[DFT-r2SCAN] Zn3GaN3 (space group Cmc21): conventional cell volume (Z = 8) = 645.1 Å³
[DFT-PBEsol] orthorhombic tungsten diphosphide: unit cell volume (Z = 4) = 174.2 Å³
[DFT-r2SCAN] V6ReOs (space group P4/mmm): volume of the unit cell = 106.7 Å³, number of atoms in the cell = 8, volume per atom = 13.34 Å³
[DFT-r2SCAN] Ba4Zn3 (space group R-3m, No. 166): cell volume V (hexagonal axes, 21 atoms) = 818.0 Å³
[r2SCAN+rVV10] InSb5 (space group Immm): unit cell volume = 342.7 Å³, number of atoms in the cell = 12
[DFT-PBEsol] Li2InGaSSe3 (space group P1): cell volume V = 189.9 Å³, number of formula units Z = 1, volume per atom = 23.74 Å³
[DFT-PBEsol] Mg4SSe3 (space group Cm, No. 8): unit cell volume = 403.2 Å³, number of formula units Z = 2
[DFT (LDA)] Li6CaCl8 (space group Fm-3m): unit cell volume = 1037 Å³, number of formula units Z = 4
[DFT-PBE] LuTiSi (space group P4/nmm, No. 129): cell volume V = 117.2 Å³, number of formula units Z = 2
[SevenNet-l3i5 (machine-learned potential)] KCdCl3 (space group Pm-3m): cell volume (5 atoms) = 145.6 Å³, volume per atom = 29.11 Å³
[DFT-HSE06] RaLa2Al2O7 (space group I4/mmm, No. 139): cell volume (24 atoms) = 303.1 Å³, volume per atom = 12.63 Å³
[PET-OMAD-S+D3(BJ) (machine-learned potential)] InGaP2 (space group P3m1, No. 156): volume of the unit cell = 176.8 Å³, number of formula units Z = 2